Simulation summary

## weberite calcium pyroantimonate, substitutional F on the O site (F_O), site 8h at 0 0.09 0.27, in the growth that favours it most
r²SCAN with HSE06 band edges results
formation energy with Fermi level in mid gap: -0.51 eV